r2SCAN meta-GGA gives CuAu6In in P4/mmm an optical absorption per unit volume of a small spherical particle in water between 400 and 700 nm of 26 μm²/μm³ and an optical absorption per unit volume of a small spherical particle in water between 700 and 1350 nm of 1.2 μm²/μm³.

r2SCAN+rVV10 gives Y5AlTe4 in I4/m an optical absorption per unit volume of a small spherical particle in water between 400 and 700 nm of 19 μm²/μm³ and an optical absorption per unit volume of a small spherical particle in water between 700 and 1350 nm of 11 μm²/μm³.

r2SCAN meta-GGA predicts that Lu3Ni2Ge3 in Cmcm has an optical absorption per unit volume of a small spherical particle in water between 400 and 700 nm of 15 μm²/μm³ and an optical absorption per unit volume of a small spherical particle in water between 700 and 1350 nm of 5.7 μm²/μm³.

r2SCAN meta-GGA gives NbRhAs in Pnma an optical absorption per unit volume of a small spherical particle in water between 400 and 700 nm of 11 μm²/μm³ and an optical absorption per unit volume of a small spherical particle in water between 700 and 1350 nm of 4.1 μm²/μm³.

r2SCAN meta-GGA gives MgNiRh2N in P4/mmm an optical absorption per unit volume of a small spherical particle in water between 400 and 700 nm of 25 μm²/μm³ and an optical absorption per unit volume of a small spherical particle in water between 700 and 1350 nm of 5.0 μm²/μm³.

r2SCAN+rVV10 gives CaLaBi in I4/mmm an optical absorption per unit volume of a small spherical particle in water between 400 and 700 nm of 12 μm²/μm³ and an optical absorption per unit volume of a small spherical particle in water between 700 and 1350 nm of 9.5 μm²/μm³.

r2SCAN meta-GGA predicts that Cu6Au5Ga in Cmmm has an optical absorption per unit volume of a small spherical particle in water between 400 and 700 nm of 28 μm²/μm³ and an optical absorption per unit volume of a small spherical particle in water between 700 and 1350 nm of 1.2 μm²/μm³.

r2SCAN meta-GGA predicts that Mg3In7 in C2/m has an optical absorption per unit volume of a small spherical particle in water between 400 and 700 nm of 3.8 μm²/μm³ and an optical absorption per unit volume of a small spherical particle in water between 700 and 1350 nm of 1.0 μm²/μm³.

r2SCAN meta-GGA gives W2MoAl4Ge2 in C2 an optical absorption per unit volume of a small spherical particle in water between 400 and 700 nm of 8.9 μm²/μm³ and an optical absorption per unit volume of a small spherical particle in water between 700 and 1350 nm of 4.4 μm²/μm³.

r2SCAN meta-GGA gives Mn2TaAl in P4/mmm an optical absorption per unit volume of a small spherical particle in water between 400 and 700 nm of 12 μm²/μm³ and an optical absorption per unit volume of a small spherical particle in water between 700 and 1350 nm of 5.4 μm²/μm³.

r2SCAN meta-GGA predicts that Ca2Pd3Ga5 in Ibam has an optical absorption per unit volume of a small spherical particle in water between 400 and 700 nm of 26 μm²/μm³ and an optical absorption per unit volume of a small spherical particle in water between 700 and 1350 nm of 4.4 μm²/μm³.

r2SCAN meta-GGA gives Ni3Cu3Zn2 in Pmmm an optical absorption per unit volume of a small spherical particle in water between 400 and 700 nm of 17 μm²/μm³ and an optical absorption per unit volume of a small spherical particle in water between 700 and 1350 nm of 4.4 μm²/μm³.

r2SCAN meta-GGA gives Mo3OsBe8 in P3m1 an optical absorption per unit volume of a small spherical particle in water between 400 and 700 nm of 10 μm²/μm³ and an optical absorption per unit volume of a small spherical particle in water between 700 and 1350 nm of 4.2 μm²/μm³.

r2SCAN meta-GGA predicts that Mg3Pd2AuIn3 in P-62m has an optical absorption per unit volume of a small spherical particle in water between 400 and 700 nm of 15 μm²/μm³ and an optical absorption per unit volume of a small spherical particle in water between 700 and 1350 nm of 3.6 μm²/μm³.

r2SCAN meta-GGA gives V3AuC in Pm-3m an optical absorption per unit volume of a small spherical particle in water between 400 and 700 nm of 12 μm²/μm³ and an optical absorption per unit volume of a small spherical particle in water between 700 and 1350 nm of 3.5 μm²/μm³.

r2SCAN meta-GGA predicts that Y2Pt2Al in Immm has an optical absorption per unit volume of a small spherical particle in water between 400 and 700 nm of 27 μm²/μm³ and an optical absorption per unit volume of a small spherical particle in water between 700 and 1350 nm of 5.4 μm²/μm³.

r2SCAN meta-GGA predicts that Nb2P in Pnma has an optical absorption per unit volume of a small spherical particle in water between 400 and 700 nm of 13 μm²/μm³ and an optical absorption per unit volume of a small spherical particle in water between 700 and 1350 nm of 4.5 μm²/μm³.

r2SCAN meta-GGA predicts that Hf2Ta2Ru in I4/mmm has an optical absorption per unit volume of a small spherical particle in water between 400 and 700 nm of 13 μm²/μm³ and an optical absorption per unit volume of a small spherical particle in water between 700 and 1350 nm of 5.8 μm²/μm³.

r2SCAN+rVV10 gives BaSc2Bi2S in P4/mmm an optical absorption per unit volume of a small spherical particle in water between 400 and 700 nm of 14 μm²/μm³ and an optical absorption per unit volume of a small spherical particle in water between 700 and 1350 nm of 7.7 μm²/μm³.

r2SCAN meta-GGA predicts that ScHfZrCu in P4mm has an optical absorption per unit volume of a small spherical particle in water between 400 and 700 nm of 17 μm²/μm³ and an optical absorption per unit volume of a small spherical particle in water between 700 and 1350 nm of 5.1 μm²/μm³.

r2SCAN meta-GGA gives Sc8IrGa3 in P63mc an optical absorption per unit volume of a small spherical particle in water between 400 and 700 nm of 16 μm²/μm³ and an optical absorption per unit volume of a small spherical particle in water between 700 and 1350 nm of 4.3 μm²/μm³.

r2SCAN meta-GGA predicts that LaGa4 in I4/mmm has an optical absorption per unit volume of a small spherical particle in water between 400 and 700 nm of 11 μm²/μm³ and an optical absorption per unit volume of a small spherical particle in water between 700 and 1350 nm of 3.2 μm²/μm³.

r2SCAN meta-GGA gives La3Pt2Sn7 in Cmmm an optical absorption per unit volume of a small spherical particle in water between 400 and 700 nm of 14 μm²/μm³ and an optical absorption per unit volume of a small spherical particle in water between 700 and 1350 nm of 4.3 μm²/μm³.

r2SCAN meta-GGA gives Na2AuZn3 in R-3m an optical absorption per unit volume of a small spherical particle in water between 400 and 700 nm of 15 μm²/μm³ and an optical absorption per unit volume of a small spherical particle in water between 700 and 1350 nm of 2.8 μm²/μm³.